SrZrPd6 in P4/mmm was studied in r2SCAN meta-GGA, where its energy above hull equals 55 meV/atom, its cohesive energy equals 4.65 eV/atom, its states at Fermi level equals 0.28 per eV per atom, its unenhanced Sommerfeld coefficient equals 5.28 mJ/(mol K²) and its density equals 9.82 g/cm³.
CaCo2As2 in No. 139 was studied in PBEsol+DMFT, where its electronic heat capacity coefficient γ equals 29.480 mJ/(mol K²).
Within PBEsol+DMFT, Co2NiAl in No. 123 (-1% uniaxial strain along [110]) is found to have an electronic heat capacity coefficient γ of 56.32 mJ/(mol K²).
Within r2SCAN+rVV10, Cs3Na2SnP3 in Cmce is found to have a vibrational entropy (50 K) of 67.5 J/(mol K), a vibrational entropy (100 K) of 155.7 J/(mol K), a vibrational entropy (200 K) of 283.5 J/(mol K), a vibrational entropy (298 K) of 366.3 J/(mol K), a vibrational entropy (600 K) of 519.3 J/(mol K) and a vibrational entropy (1000 K) of 633.6 J/(mol K).
Zr3NbIn2C2 in No. 156 was studied in PBEsol+DMFT, where its electronic heat capacity coefficient γ equals 7.080 mJ/(mol K²).
Within PBEsol+DMFT, Ca4Mn4P4CN3 in No. 107 is found to have an electronic heat capacity coefficient γ of 78.70 mJ/(mol K²).
Within r2SCAN meta-GGA, Hf5Si4 in No. 92 is found to have an isochoric heat capacity (50 K) of 54.0 J/(mol K), an isochoric heat capacity (100 K) of 118.8 J/(mol K), an isochoric heat capacity (200 K) of 180.0 J/(mol K), an isochoric heat capacity (298 K) of 201.6 J/(mol K), an isochoric heat capacity (600 K) of 218.7 J/(mol K) and an isochoric heat capacity (1000 K) of 222.3 J/(mol K).
Within r2SCAN meta-GGA, Sr3PtGa2 in No. 62 is found to have an energy above hull of 48 meV/atom, a cohesive energy of 3.41 eV/atom, a states at Fermi level of 0.79 per eV per atom, an unenhanced Sommerfeld coefficient of 11.10 mJ/(mol K²), a density of 5.40 g/cm³ and a formation energy with spin-orbit coupling of -0.608 eV/atom.
Within r2SCAN meta-GGA, Ho2HfS5 in No. 62 is found to have a vibrational entropy (50 K) of 24.0 J/(mol K), a vibrational entropy (100 K) of 76.8 J/(mol K), a vibrational entropy (200 K) of 173.6 J/(mol K), a vibrational entropy (298 K) of 243.2 J/(mol K), a vibrational entropy (600 K) of 376.0 J/(mol K) and a vibrational entropy (1000 K) of 476.8 J/(mol K).
YPdTl in P-62m was studied in r2SCAN meta-GGA, where its energy above hull equals 0.0 meV/atom, its cohesive energy equals 4.16 eV/atom, its states at Fermi level equals 0.75 per eV per atom, its unenhanced Sommerfeld coefficient equals 5.28 mJ/(mol K²), its density equals 9.99 g/cm³ and its formation energy with spin-orbit coupling equals -0.757 eV/atom.
Sr2RhSn8 in P4/mmm was studied in r2SCAN meta-GGA, where its energy above hull equals 81 meV/atom, its cohesive energy equals 3.55 eV/atom, its states at Fermi level equals 0.24 per eV per atom, its unenhanced Sommerfeld coefficient equals 6.2 mJ/(mol K²), its density equals 7.05 g/cm³ and its formation energy with spin-orbit coupling equals -0.358 eV/atom.
Within PET-OMAD-S (machine-learned potential), NaSbN2 in R-3m is found to have an entropy at 298.15 K of 76.76 J/(mol K).
Within PBEsol+DMFT, cubic perovskite BaMoO3 is found to have an electronic heat capacity coefficient γ of 8.295 mJ/(mol K²).
Co6ZnGaPb4 in No. 191 was studied in PBEsol+DMFT, where its electronic heat capacity coefficient γ equals 85.21 mJ/(mol K²).
ZrCo3B2 in P6/mmm was studied in r2SCAN meta-GGA, where its energy above hull equals 57 meV/atom, its cohesive energy equals 5.85 eV/atom, its states at Fermi level equals 0.49 per eV per atom, its unenhanced Sommerfeld coefficient equals 6.90 mJ/(mol K²) and its density equals 7.90 g/cm³.
D019 Ti3Sn in P63/mmc (+1% biaxial strain in the (0001) plane) was studied in PBEsol+DMFT, where its electronic heat capacity coefficient γ equals 15.936 mJ/(mol K²).
LaNiPdSi2 in No. 119 was studied in r2SCAN meta-GGA, where its energy above hull equals 32 meV/atom, its cohesive energy equals 5.24 eV/atom, its states at Fermi level equals 0.61 per eV per atom, its unenhanced Sommerfeld coefficient equals 7.15 mJ/(mol K²) and its density equals 6.90 g/cm³.
PdCuZnGa in No. 216 was studied in r2SCAN meta-GGA, where its energy above hull equals 47 meV/atom, its cohesive energy equals 3.41 eV/atom, its states at Fermi level equals 0.27 per eV per atom, its unenhanced Sommerfeld coefficient equals 2.52 mJ/(mol K²) and its density equals 9.34 g/cm³.
Within r2SCAN+rVV10, AcPaS4 in P4/mmm is found to have a vibrational entropy (50 K) of 24.0 J/(mol K), a vibrational entropy (100 K) of 69.0 J/(mol K), a vibrational entropy (200 K) of 145.8 J/(mol K), a vibrational entropy (298 K) of 199.2 J/(mol K), a vibrational entropy (600 K) of 300.0 J/(mol K) and a vibrational entropy (1000 K) of 375.6 J/(mol K).
SrRh2SiGe in No. 107 was studied in PBEsol+DMFT, where its electronic heat capacity coefficient γ equals 3.455 mJ/(mol K²).
high-temperature Ba3Y(BO3)3 was studied in r2SCAN meta-GGA, where its vibrational entropy (50 K) equals 32 J/(mol K), its vibrational entropy (100 K) equals 106 J/(mol K), its vibrational entropy (200 K) equals 237 J/(mol K), its vibrational entropy (298 K) equals 338 J/(mol K), its vibrational entropy (600 K) equals 558 J/(mol K) and its vibrational entropy (1000 K) equals 744 J/(mol K).
Nb2Mo in No. 63 was studied in PBEsol+DMFT, where its electronic heat capacity coefficient γ equals 6.525 mJ/(mol K²).
Ca3Cu2Ga4 in No. 12 was studied in r2SCAN meta-GGA, where its energy above hull equals 18 meV/atom, its cohesive energy equals 3.26 eV/atom, its states at Fermi level equals 0.42 per eV per atom, its unenhanced Sommerfeld coefficient equals 8.82 mJ/(mol K²) and its density equals 4.76 g/cm³.
Within r2SCAN meta-GGA, Nb2CuAl3 in No. 166 is found to have an energy above hull of 0.0 meV/atom, a cohesive energy of 5.08 eV/atom, a states at Fermi level of 0.10 per eV per atom, an unenhanced Sommerfeld coefficient of 1.44 mJ/(mol K²) and a density of 6.06 g/cm³.